compound & symmetry & case & method & remark & theoretical band gap [eV] \\
\hline
As4 Ba3 Na4 & Immm, orthorhombic & - & DFT-HSE06 & - & 0.54 \\
F6 Mo1 Sb1 & R3̄, rhombohedral & - & PBEsol0 & doubtful: it relaxed to a cell whose proportions differ from the given one's by over 8% & 4.23 \\
Ni3 O7 Zn1 & R3̄, rhombohedral & +2% biaxial strain in the (0001) plane & DD-RSH-CAM & - & 2.84 \\
Al5 In2 P7 & R3m, rhombohedral & on the lattice of Ga2Al5P7 & DFT-r2SCAN & - & 1.21 \\
Ga1 In2 N7 Sc4 & I4mm, tetragonal & - & DFT (LDA) & doubtful: the gap is so narrow that the bands may be crossed or inverted & 0.11 \\
Tl2InPaSe4 & P2/m & - & DFT-HSE06 & - & 0.00 \\
Al1 As2 Ga2 N1 & P3m1, trigonal & on the lattice of Ga2AlNP2 & DFT-HSE06 & - & 0.00 \\
Bi2 Cd1 Si1 & I4̄2d, tetragonal & +2% uniaxial strain along [100] & sX-LDA & - & 0.00 \\